DFT results

Calculations on SnPbSSe (space group R-3m) (-2% equibiaxial strain in (0001)) with DFT (PBEsol) yield a calculated band-gap energy of 0.00 eV.

With HSE06 with spin-orbit coupling, we obtain for Li3YBi2 intermetallic (space group P-3m1) a calculated band-gap energy of 0.00 eV.